Simulation summary

NbVGaC (space group P-3m1) / DFT (r2SCAN) / Nb-site Vzz: 4.57 ×10²¹ V/m² / η of the EFG at Nb: 0.00 / magnitude of e²qQ/h at the Nb site: 35.4 MHz / highest-frequency Nb NQR line: 5.90 MHz / V-site Vzz: 0.53 ×10²¹ V/m² / η of the EFG at V: 0.00
CoPd6Zn (space group P4/mmm) / DFT (r2SCAN) / dNN(Co–Pd): 2.71 Å / distance between nearest palladium atoms: 2.71 Å / dNN(Pd–Zn): 2.71 Å
Rb2ScPu3O12 (space group C2/m) / r²SCAN+U / dNN(Pu–O): 1.87 Å / dNN(Sc–O): 2.07 Å / dNN(Rb–O): 3.22 Å
CuAuF4 (space group I4/mcm) / DFT (r2SCAN) / mean Bader atomic volume of copper: 10.4 Å3 / mean Bader atomic volume of gold: 17.3 Å3 / mean Bader atomic volume of fluorine: 11.5 Å3